RhFe3NbHf in R3m, No. 160 by r²SCAN → rigidity modulus 85 GPa, Young's modulus (Y) 219 GPa
SnTc2Ti3 in P4/mmm, No. 123 by r²SCAN → rigidity modulus 78 GPa, Young's modulus (Y) 203 GPa
GaGe14Sb in F-43m by r²SCAN → rigidity modulus 49 GPa, Young's modulus (Y) 117 GPa
CuCo3(PO4)4 in Pm by r2SCAN+U → rigidity modulus 38.8 GPa, Young's modulus (Y) 91.5 GPa, Poisson's ratio (μ) 0.18, volumetric mass density 3.78 g/cm^3, incompressibility K 43.7 GPa, universal elastic anisotropy index 4.0